Crystal, Symmetry, Theory, Result
Au₂SSnTe₃Zn, "Cm, monoclinic", PET-OMat-S (machine-learned potential), unit cell volume 480.6 Å³; number of atoms in the cell 16; volume per atom 30.04 Å³
O₄SiSn, "P2₁, monoclinic", SevenNet-0 (machine-learned potential), volume of the unit cell 439.6 Å³; number of formula units Z 4
BaSr2MgSi2O8, P-3m1, hybrid DFT (HSE06), unit cell volume 183.7 Å³; number of formula units Z 1
Cu₄NaS₄, "P3̄m1, trigonal", DFT-PBE, conventional cell volume 155.8 Å³; number of formula units Z 1
TaPd2Pt, P4/mmm, HISS, unit cell volume (4 atoms) 60.90 Å³
O₃PbTe, "P2₁/c, monoclinic", DFT (r2SCAN), unit cell volume (20 atoms) 366.2 Å³; volume per atom 18.31 Å³
F₃KPd, "Pnma, orthorhombic", DFT (r2SCAN), volume of the unit cell 304.4 Å³; number of formula units Z 4
GdIn7Se20, P21, r²SCAN+rVV10, unit-cell volume (Z = 2) 1600 Å³
Ba4TeSeI2, Cmmm, DFT (r2SCAN), cell volume V 654.1 Å³; number of formula units Z 2
NaSbTe₂, "P4mm, tetragonal", PET-OMat-S+D3(BJ) (machine-learned potential), unit cell volume (Z = 1) 120.5 Å³
delta-AuSn, P63/mmc, hybrid DFT (HSE06), volume of the unit cell 92.10 Å³; number of formula units Z 2
MgGa2SnN4, I-42m, HSE12s, unit-cell volume (16 atoms) 198.1 Å³
spinel Cr₂HgSe₄, -, r²SCAN0, cell volume V (56 atoms) 1258 Å³
Mg2PbSiSb4, I-4, DFT (r2SCAN), volume of the conventional unit cell (Z = 2) 531.6 Å³
CuZr₂, "I4/mcm, tetragonal", DFT (r2SCAN), volume of the unit cell 228.0 Å³; number of atoms in the cell 12; volume per atom 19.00 Å³
Nb₃ReSe₈, "Cm, monoclinic", r²SCAN+rVV10, unit-cell volume (24 atoms) 519.6 Å³
PbSSe₄Zn₄, "R3m, rhombohedral", DFT-PBEsol, unit-cell volume (hexagonal axes) 722.9 Å³; number of atoms in the cell 30
In₃IrRhTi₃, "P6̄, hexagonal", r²SCAN+SOC, unit cell volume (8 atoms) 140.9 Å³; volume per atom 17.61 Å³
Na₅O₈Rh₂Ru, "C2/m, monoclinic", DFT (r2SCAN), unit-cell volume 348.5 Å³; number of formula units Z 2
Ge₃O₆Ti, "R3, rhombohedral", DFT (r2SCAN), volume of the unit cell (hexagonal axes) 427.8 Å³; number of atoms in the cell 30; volume per atom 14.26 Å³
Xe, "Fm3̄m, cubic", r²SCAN+D3(BJ), unit cell volume 244.0 Å³; number of atoms in the cell 4
AlInN₁₀Sc₈, "P4/m, tetragonal", DFT-PBEsol, volume of the conventional unit cell 222.0 Å³; number of formula units Z 1
CsNdO₇Ta₂, "P4/mmm, tetragonal", DFT (r2SCAN), volume of the conventional unit cell (11 atoms) 171.6 Å³; volume per atom 15.60 Å³
Mn, "Fm3̄m, cubic", DFT-PBE, conventional cell volume 42.96 Å³; number of atoms in the cell 4
Br₆PdSe₂, "P1̄, triclinic", r²SCAN+rVV10, cell volume V 271.3 Å³; number of formula units Z 1
L12 AuPd₃, "Pm3̄m, cubic", EAM (force field), unit cell volume (4 atoms) 61.09 Å³
AgAu, "I4₁/amd, tetragonal", r²SCAN+SOC, unit cell volume (Z = 4) 138.2 Å³
CaRh3Sn2, P6/mmm, DFT-PBEsol, volume of the conventional unit cell 116.3 Å³; number of atoms in the cell 6
FeMn₂Rh₄Sb, "I4/mmm, tetragonal", DFT (r2SCAN), volume of the conventional unit cell (Z = 2) 235.0 Å³; volume per atom 14.69 Å³
Ca₂GeMg₂Si, "P4mm, tetragonal", DFT (r2SCAN), unit cell volume 140.6 Å³; number of atoms in the cell 6
Zn3O2Te, Pm, r²SCAN+rVV10, unit cell volume (78 atoms) 1379 Å³; volume per atom 17.68 Å³
GeS₆Sn₂, "P3̄m1, trigonal", r²SCAN+rVV10, unit-cell volume (9 atoms) 197.4 Å³